Computed values

1. Al1 N2 Ti1 (space group P4/mmm): DFT (r2SCAN) formation enthalpy -1.52 eV atom⁻¹